Calculated properties

- amorphous Fe61B34Co5: r²SCAN (remark: a learned potential made the glass) ρ 7.132 g/cm³, mean coordination number 11.9, average nearest-neighbor bond length 2.381 Å, formation energy E_f -0.0431 eV per atom
- LaZnSbS (R-3m): r2SCAN+rVV10 mass density 5.59 g/cm³
- AgMnO2 (C2/m): r2SCAN+U mass density 6.42 g/cm³, formation energy with respect to competing phases -12 meV atom⁻¹
- Cs3NaAu4 (Pm-3m): HSE06 mass density 5.355 g/cm³, average nearest-neighbour interatomic distance 3.606 Å, a 7.212 Å, average of the 6 shortest interatomic distances from the Na site 3.606 Å
- a-Si0.95La0.05O0.297N1.118: r2SCAN+rVV10 (remark: a learned potential made the glass) ρ 3.200 g/cm³, Young's modulus 213.196 GPa, cation coordination number (mean) 4.173, average nearest-neighbor bond length 1.799 Å, formation energy E_f -1.457 eV per atom
- amorphous Fe73Ni14P13 alloy (at.%): r²SCAN (remark: a learned potential made the glass) ρ 7.456 g/cm³, mean coordination number 12.42, average nearest-neighbor bond length 2.565 Å, formation energy E_f -0.057 eV per atom
- Bi3Rh3O11 (Pn-3): PBEsol mass density 9.25 g/cm³, formation energy with respect to competing phases -2 meV atom⁻¹, density of states at the Fermi level 0.50 per eV per atom
- Zn26PtO27 (I4/mmm): r2SCANh mass density 7.32 g/cm³, formation energy with respect to competing phases 137 meV atom⁻¹
- AuGaSe2 (R-3m): r²SCAN mass density 7.438 g/cm³, average nearest-neighbour interatomic distance 2.452 Å, a 3.810 Å, lattice constant c 22.62 Å, average of the 6 shortest interatomic distances from the Ga site 2.588 Å
- LuRu3B2 (P6/mmm): PBEsol mass density 10.93 g/cm³, formation energy with respect to competing phases 40 meV atom⁻¹, density of states at the Fermi level 0.57 per eV per atom
- Ag2Cr2O7 (P-1): r2SCAN+rVV10 mass density 5.11 g/cm³, formation energy with respect to competing phases -17 meV atom⁻¹, energy of cohesion 4.47 eV per atom; vs expt.: density 4.77 g/cm³
- Co3Ir (P2/m): r²SCAN mass density 13.00 g/cm³, energy of cohesion 5.28 eV per atom, density of states at the Fermi level 0.91 per eV per atom
- LiMgB3C3 (P6_322): r²SCAN mass density 2.37 g/cm³, formation energy with respect to competing phases 33 meV atom⁻¹, energy of cohesion 5.86 eV per atom
- HgCd2Se3 (Cc): r2SCAN+rVV10 mass density 6.41 g/cm³, formation energy with respect to competing phases 12 meV atom⁻¹, energy of cohesion 2.47 eV per atom
- Zn3GaAl4 (R3m): r²SCAN mass density 4.99 g/cm³, formation energy with respect to competing phases 38 meV atom⁻¹, energy of cohesion 2.67 eV per atom, density of states at the Fermi level 0.33 per eV per atom
- Zr18Mo8B3 (C2/m): r²SCAN mass density 7.23 g/cm³, formation energy with respect to competing phases 70 meV atom⁻¹, energy of cohesion 5.87 eV per atom, density of states at the Fermi level 0.74 per eV per atom
- YbAg2 (I4/mmm): r²SCAN mass density 10.1 g/cm³
- LiGaS2 (Pna21): r2SCAN+rVV10 mass density 2.95 g/cm³, formation energy with respect to competing phases -97 meV atom⁻¹, energy of cohesion 3.89 eV per atom; vs expt.: density 2.94 g/cm³ (calculated X-ray density)
- ZrSn4Se6 (C2/m), no spin: r2SCAN+rVV10 mass density 5.29 g/cm³, energy of cohesion 3.96 eV per atom
- YCd4 (Imma): r2SCAN+rVV10 mass density 7.87 g/cm³, formation energy with respect to competing phases 24 meV atom⁻¹, energy of cohesion 2.18 eV per atom, density of states at the Fermi level 0.56 per eV per atom
- Dy5Y3Pt2Al2 (F-43m): r²SCAN mass density 8.12 g/cm³, density of states at the Fermi level 0.87 per eV per atom
- Cs3FeO3 (P2_1/c): r²SCAN mass density 5.02 g/cm³, formation energy with respect to competing phases -2 meV atom⁻¹, energy of cohesion 3.73 eV per atom
- RhPtIn2 (P4/mmm): r²SCAN (remark: elastically unstable) mass density 12.8 g/cm³
- BaCaSi (P4/nmm): r²SCAN mass density 3.37 g/cm³, energy of cohesion 3.47 eV per atom
- AlInP2 (Pmn21): r²SCAN mass density 3.693 g/cm³, average nearest-neighbour interatomic distance 2.406 Å, a 4.006 Å, lattice parameter b 6.961 Å, lattice constant c 6.571 Å, average of the 4 shortest interatomic distances from the In site 2.534 Å
- HgZn7S6Se2 (P3m1): r²SCAN mass density 4.965 g/cm³, average nearest-neighbour interatomic distance 2.359 Å, a 3.894 Å, lattice constant c 25.69 Å, average of the 4 shortest interatomic distances from the Hg site 2.521 Å
- K2Gd3YCl8 (P-1): r²SCAN mass density 4.07 g/cm³, formation energy with respect to competing phases 18 meV atom⁻¹, energy of cohesion 4.19 eV per atom
- BaMn2O6 (P4/mmm): r²SCAN mass density 5.21 g/cm³, formation energy with respect to competing phases 440 meV atom⁻¹, energy of cohesion 4.52 eV per atom, density of states at the Fermi level 0.71 per eV per atom
- a-Ge25Te12Se63 (at.%): r2SCAN+rVV10 (remark: a learned potential made the glass) ρ 4.37 g/cm³
- ZnRuO4 (P2/c): r²SCAN mass density 6.01 g/cm³, formation energy with respect to competing phases 45 meV atom⁻¹, energy of cohesion 4.31 eV per atom
- La2CuSb4 (P-4m2): r²SCAN mass density 7.01 g/cm³, formation energy with respect to competing phases 7 meV atom⁻¹, energy of cohesion 4.05 eV per atom, density of states at the Fermi level 0.36 per eV per atom
- a-(HfO2)0.542(Al2O3)0.157(ZrO2)0.253(La2O3)0.048: r2SCAN+rVV10 (remark: a learned potential made the glass) ρ 7.071 g/cm³, Young's modulus 143 GPa, cation coordination number (mean) 6.11, average nearest-neighbor bond length 2.101 Å, formation energy E_f -3.61 eV per atom